Computed values

| formula | space group | case | functional | remark | result |
|---|---|---|---|---|---|
| Ca3 Ge2 Rh2 | Pbcm, no. 57 | - | r2SCAN meta-GGA | - | energy above the ground-state hull 0.0 meV atom⁻¹; cohesive energy of the solid 4.36 eV/atom; DOS at E<sub>F</sub> 0.35 per eV per atom; Sommerfeld parameter γ from the bare DOS at E<sub>F</sub> 5.74 mJ/(mol K²); theoretical density 5.21 g/cm^3 |
| Co1 Rh7 | Fm-3m, no. 225 | - | r2SCAN meta-GGA | - | energy above the ground-state hull 21 meV atom⁻¹; cohesive energy of the solid 5.34 eV/atom; DOS at E<sub>F</sub> 1.07 per eV per atom; Sommerfeld parameter γ from the bare DOS at E<sub>F</sub> 20.16 mJ/(mol K²); theoretical density 11.97 g/cm^3 |
| Ti3Ni2Zn | P4/mmm | - | r2SCAN meta-GGA | - | energy above the ground-state hull 53 meV atom⁻¹; cohesive energy of the solid 4.44 eV/atom; DOS at E<sub>F</sub> 0.61 per eV per atom; Sommerfeld parameter γ from the bare DOS at E<sub>F</sub> 8.64 mJ/(mol K²); theoretical density 6.39 g/cm^3 |
| Ca2Ir4ZnGa3 | P-4m2 | - | r2SCAN meta-GGA | - | energy above the ground-state hull 24 meV atom⁻¹; cohesive energy of the solid 4.85 eV/atom; DOS at E<sub>F</sub> 0.36 per eV per atom; Sommerfeld parameter γ from the bare DOS at E<sub>F</sub> 8.4 mJ/(mol K²); theoretical density 10.34 g/cm^3; ΔE<sub>f</sub> with SOC -0.565 eV/atom |
| Ag3 Te2 | P-42<sub>1</sub>m, no. 113 | - | r2SCAN+rVV10 | - | energy above the ground-state hull 37 meV atom⁻¹; cohesive energy of the solid 2.94 eV/atom; DOS at E<sub>F</sub> 0.74 per eV per atom; Sommerfeld parameter γ from the bare DOS at E<sub>F</sub> 8.75 mJ/(mol K²); theoretical density 7.55 g/cm^3; ΔE<sub>f</sub> with SOC -0.038 eV/atom |
| amorphous Si<sub>0.63</sub>B<sub>0.19</sub>P<sub>0.1</sub>La<sub>0.08</sub>O<sub>1.915</sub> | - | - | r2SCAN+rVV10 | a learned potential made the glass | phonon contribution to the entropy at 300 K 1.82 k_B per atom; zero point energy E<sub>ZP</sub> 105 meV atom⁻¹ |
| Hf1 O4 Ti1 | P1, no. 1 | - | r2SCAN meta-GGA | - | molar heat capacity at constant volume at 50 K 14.4 J/(mol K); molar heat capacity at constant volume at 100 K 41.4 J/(mol K); molar heat capacity at constant volume at 200 K 87.0 J/(mol K); molar heat capacity at constant volume at 298 K 112.2 J/(mol K); molar heat capacity at constant volume at 600 K 138.0 J/(mol K); molar heat capacity at constant volume at 1000 K 145.2 J/(mol K) |
| Ag1 Ga1 Te2 | R3m, no. 160 | - | r2SCAN+rVV10 | - | molar heat capacity at constant volume at 50 K 50.4 J/(mol K); molar heat capacity at constant volume at 100 K 78.8 J/(mol K); molar heat capacity at constant volume at 200 K 93.6 J/(mol K); molar heat capacity at constant volume at 298 K 96.8 J/(mol K); molar heat capacity at constant volume at 600 K 99.2 J/(mol K); molar heat capacity at constant volume at 1000 K 99.6 J/(mol K) |
| Ba4AsI2Cl | P2/m | - | r2SCAN+rVV10 | - | energy above the ground-state hull 31 meV atom⁻¹; cohesive energy of the solid 3.85 eV/atom; DOS at E<sub>F</sub> 0.46 per eV per atom; Sommerfeld parameter γ from the bare DOS at E<sub>F</sub> 8.64 mJ/(mol K²); theoretical density 4.97 g/cm^3; ΔE<sub>f</sub> with SOC -1.822 eV/atom |
| Co1 Ru1 Si1 | P4/nmm, no. 129 | -3% biaxial strain in the (001) plane | PBEsol+DMFT | - | Sommerfeld constant 16.020 mJ/(mol K²) |
| half-Heusler ZrRhSb | - | - | r2SCAN, harmonic | - | first phonon band gap edge ratio from r2SCAN (upper/lower, 1 when there is no gap) 1; r2SCAN zero-point vibrational energy 30.7 meV atom⁻¹; entropy of lattice vibrations at 298 K at the r2SCAN level 97.8 J/(mol K) |
| Cr1 Cu3 S2 Te2 | Cmm2, no. 35 | - | r2SCAN meta-GGA | - | energy above the ground-state hull 116 meV atom⁻¹; cohesive energy of the solid 3.52 eV/atom; DOS at E<sub>F</sub> 0.27 per eV per atom; Sommerfeld parameter γ from the bare DOS at E<sub>F</sub> 5.12 mJ/(mol K²); theoretical density 5.19 g/cm^3; ΔE<sub>f</sub> with SOC -0.319 eV/atom |
| Hf2 Ru1 V3 | P6<sub>3</sub>/mmc, no. 194 | - | r2SCAN meta-GGA | - | energy above the ground-state hull 9 meV atom⁻¹; cohesive energy of the solid 5.83 eV/atom; DOS at E<sub>F</sub> 0.60 per eV per atom; Sommerfeld parameter γ from the bare DOS at E<sub>F</sub> 8.52 mJ/(mol K²); theoretical density 10.5 g/cm^3; ΔE<sub>f</sub> with SOC -0.328 eV/atom |
| V2Pd3Pt | Pmm2 | - | r2SCAN meta-GGA | - | energy above the ground-state hull 11 meV atom⁻¹; cohesive energy of the solid 4.95 eV/atom; DOS at E<sub>F</sub> 0.59 per eV per atom; Sommerfeld parameter γ from the bare DOS at E<sub>F</sub> 8.40 mJ/(mol K²); theoretical density 11.81 g/cm^3; ΔE<sub>f</sub> with SOC -0.395 eV/atom |
| CuMg(SeO3)2 | C2/m | - | r2SCAN meta-GGA | - | vibrational entropy at 50 K 16 J/(mol K); vibrational entropy at 100 K 55 J/(mol K); vibrational entropy at 200 K 136 J/(mol K); vibrational entropy at 298 K 204 J/(mol K); vibrational entropy at 600 K 352 J/(mol K); vibrational entropy at 1000 K 472 J/(mol K) |
| Hf8 O1 Rh2 | C2/m, no. 12 | - | r2SCAN meta-GGA | - | energy above the ground-state hull 51 meV atom⁻¹; cohesive energy of the solid 6.72 eV/atom; DOS at E<sub>F</sub> 0.82 per eV per atom; Sommerfeld parameter γ from the bare DOS at E<sub>F</sub> 21.3 mJ/(mol K²); theoretical density 13.26 g/cm^3; ΔE<sub>f</sub> with SOC -0.844 eV/atom |